Crystal; Space group; measured; Functional; Result
tavorite-type Fe(SO₄)F; C2/c; -; r²SCAN+U; "bandgap pressure coefficient αP 55.4 meV/GPa; calculated change in band gap per unit volumetric strain -2.92 eV; normalized volume derivative of the magnetic moment, (V/M)(dM/dV) 0.01; bulk modulus 52.7 GPa"
uvarovite garnet Ca₃Cr₂Si₃O₁₂; -; bulk modulus = 162 GPa (uvarovite, adiabatic); r²SCAN+U; "bandgap pressure coefficient αP 19.7 meV/GPa; calculated change in band gap per unit volumetric strain -3.17 eV; calculated volume deformation potential of the minimum direct band gap -3.24 eV; normalized volume derivative of the magnetic moment, (V/M)(dM/dV) 0.11; bulk modulus 161 GPa"
BaSrAg₂Sb₂; P3̄m1; -; r²SCAN+rVV10; "bandgap pressure coefficient αP -24.0 meV/GPa; calculated change in band gap per unit volumetric strain 1.07 eV; bulk modulus 44.5 GPa"
Sr₂BiIrO₆; R3̄; -; r2SCAN; "bandgap pressure coefficient αP 3.5 meV/GPa; calculated change in band gap per unit volumetric strain -0.46 eV; calculated volume deformation potential of the minimum direct band gap -0.90 eV; normalized volume derivative of the magnetic moment, (V/M)(dM/dV) 0.61; bulk modulus 131 GPa"
Fe-langasite Sr₃Fe₃NbSi₂O₁₄; -; -; r²SCAN+U; "bandgap pressure coefficient αP -6.8 meV/GPa; calculated change in band gap per unit volumetric strain 0.65 eV; calculated volume deformation potential of the minimum direct band gap 0.39 eV; normalized volume derivative of the magnetic moment, (V/M)(dM/dV) 0.08; bulk modulus 96.4 GPa"
SrI₂; Pnma; -; r²SCAN+rVV10; "bandgap pressure coefficient αP -109 meV/GPa; calculated change in band gap per unit volumetric strain 2.05 eV; calculated volume deformation potential of the minimum direct band gap 2.05 eV; bulk modulus 18.8 GPa"
BaMnPF; P4/nmm; -; r2SCAN; "bandgap pressure coefficient αP -31.2 meV/GPa; calculated change in band gap per unit volumetric strain 1.79 eV; calculated volume deformation potential of the minimum direct band gap 1.61 eV; normalized volume derivative of the magnetic moment, (V/M)(dM/dV) 0.37; bulk modulus 57.3 GPa"
CaMoO₃; P1̄; -; r²SCAN+U; "bandgap pressure coefficient αP -9.5 meV/GPa; calculated change in band gap per unit volumetric strain 1.66 eV; calculated volume deformation potential of the minimum direct band gap 1.91 eV; normalized volume derivative of the magnetic moment, (V/M)(dM/dV) 0.37; bulk modulus 176 GPa"
Sr₂ZrSnO₆; Fm3̄m; -; r2SCAN; "bandgap pressure coefficient αP 61.6 meV/GPa; calculated change in band gap per unit volumetric strain -10.3 eV; calculated volume deformation potential of the minimum direct band gap -10.3 eV; bulk modulus 168 GPa"
Y₃IrO₇; P2₁/m; -; r2SCAN; "bandgap pressure coefficient αP -10.1 meV/GPa; calculated change in band gap per unit volumetric strain 1.54 eV; calculated volume deformation potential of the minimum direct band gap 1.63 eV; normalized volume derivative of the magnetic moment, (V/M)(dM/dV) 0.20; bulk modulus 151 GPa"
In₂AlCrSe₆; C2/c; -; r2SCAN; "bandgap pressure coefficient αP 38.1 meV/GPa; calculated change in band gap per unit volumetric strain -2.23 eV; normalized volume derivative of the magnetic moment, (V/M)(dM/dV) 0.44; bulk modulus 58.4 GPa"
CAs2O5; P1; -; r²SCAN+rVV10; "bandgap pressure coefficient αP -87.7 meV/GPa; calculated change in band gap per unit volumetric strain 1.95 eV; calculated volume deformation potential of the minimum direct band gap 1.27 eV; bulk modulus 22.2 GPa"